DFT results

HSE06 hybrid DFT gives the Ag interstitial in amorphous O66.67Hf33.33 (remark: this method missed its lab check; a learned potential made the glass) a standard deviation over sites of the vertical level above valence band (charge +2 to +1) of 0.19 eV, a standard deviation over sites of the vertical level above valence band (charge 0 to +1) of 0.30 eV, a standard deviation over sites of the vertical level above valence band (charge 0 to -1) of 0.36 eV and a standard deviation over sites of the vertical level above valence band (charge -1 to 0) of 0.26 eV.